Simulation summary

Co3Ag2Cu2 [I4mm] by PBEsol+DMFT -> largest local d moment surviving at long times in the paramagnet 1.610 Bohr magnetons, instantaneous d-shell moment (maximum over sites) 1.841 Bohr magnetons
La3MnON4 [I4/mcm] by r2SCAN+U -> calculated Eg^dir 0.47 eV
InAsSe3 [C2/m], hole carriers by HSE06 + SOC -> S at carrier concentration 1e+18 cm⁻³ and T = 900 K 162 uV/K, S at carrier concentration 1e+19 cm⁻³ and T = 900 K 464 uV/K, S at carrier concentration 1e+20 cm⁻³ and T = 900 K 278 uV/K, S at carrier concentration 1e+21 cm⁻³ and T = 900 K 87 uV/K
LaNiPtSn2 [P4/nmm] by r²SCAN -> Ni–Sn nearest-neighbor distance 2.49 Å, Pt–Sn nearest-neighbor distance 2.70 Å, La–Pt nearest-neighbor distance 3.40 Å